First-principles data

| crystal | space group | theory | remark | result |
|---|---|---|---|---|
| ordered Sn0.5Ge0.5O2 | Cmmm, no. 65 | SCAN | - | unit-cell volume (12 atoms) 128.5 Å³ |
| Ge7SbTe6 | R-3, no. 148 | r2SCAN+rVV10 | - | unit-cell volume (hexagonal axes) 2369 Å³; number of atoms in the cell 84; volume per atom 28.20 Å³ |
| Ir3RhP4S4 | R3, no. 146 | MACE-MPA-0 (machine-learned potential) | - | unit-cell volume (hexagonal axes) 562.9 Å³; number of formula units Z 3; volume per atom 15.64 Å³ |
| kesterite-type Cu2ZnSnS4 | - | LAK | - | unit-cell volume (16 atoms) 333.6 Å³ |
| ordered AlSb0.5P0.5 | I-42d, no. 122 | DFT (r2SCAN) | - | unit-cell volume 391.8 Å³; number of atoms in the cell 16; volume per atom 24.49 Å³ |
| TaMo6 | R-3, no. 148 | DFT-PBEsol | - | unit-cell volume (hexagonal axes) 327.8 Å³; number of atoms in the cell 21; volume per atom 15.61 Å³ |
| chalcopyrite AgGaSe2 | I-42d, no. 122 | vdW-DF3-opt2 | - | unit-cell volume 400.5 Å³; number of formula units Z 4 |
| Sc2RuAgC | P4/mmm, no. 123 | vdW-DF2 | - | unit-cell volume (5 atoms) 86.95 Å³ |
| PuTl3 | Pm-3m, no. 221 | CHGNet 0.3.0 (machine-learned potential) | - | unit-cell volume (Z = 1) 116.7 Å³ |
| FeZn13 | C2/m | CHGNet 0.3.0 (machine-learned potential) | - | unit-cell volume (Z = 2) 409.6 Å³ |
| CeScSi | I4/mmm | DFT-PBE | - | unit-cell volume (12 atoms) 285.8 Å³ |
| La2Rh3 | Cmce, no. 64 | r2SCAN+rVV10 | - | unit-cell volume 419.0 Å³; number of atoms in the cell 20 |
| Cd3HgSeTe3 | Cm, no. 8 | DFT-PBEsol | - | unit-cell volume (16 atoms) 523.5 Å³ |
| PbSe2 | Fm-3m | DFT (r2SCAN) | - | unit-cell volume (12 atoms) 354.1 Å³ |
| MnTc3O8 | P2, no. 3 | DFT (r2SCAN) | - | unit-cell volume (Z = 1) 125.0 Å³; volume per atom 10.42 Å³ |
| Fe | Im-3m, no. 229 | DFT (LDA) | - | unit-cell volume (2 atoms) 20.80 Å³ |
| Mg8SeTe7 | R3m | MACE-MPA-0 (machine-learned potential) | - | unit-cell volume (hexagonal axes, 48 atoms) 1597 Å³; volume per atom 33.26 Å³ |
| Na2MnSnSe4 | I-4 | hybrid DFT (HSE06) | doubtful: it relaxed to a cell whose proportions differ from the given one's by over 8% | unit-cell volume 477.8 Å³; number of atoms in the cell 16 |
| Sr2GaTaO6 | Fm-3m | DFT-PBE | - | unit-cell volume 506.4 Å³; number of formula units Z 4 |
| CuAlSi2P4 | Pmn2_1, no. 31 | DFT (r2SCAN) | - | unit-cell volume 295.5 Å³; number of formula units Z 2; volume per atom 18.47 Å³ |
| Ga2Al2In3P7 | Imm2, no. 44 | DFT-PBEsol | - | unit-cell volume 624.6 Å³; number of atoms in the cell 28; volume per atom 22.31 Å³ |
| HgCd3S2Te2 | P3m1 | HSE12s | - | unit-cell volume (8 atoms) 241.6 Å³ |
| Ti4SiN2 | P6_3/mmc, no. 194 | DFT (r2SCAN) | - | unit-cell volume (14 atoms) 172.9 Å³ |
| MnFe2SiO6 | P-1 | DFT-PBE | - | unit-cell volume 217.6 Å³; number of atoms in the cell 20 |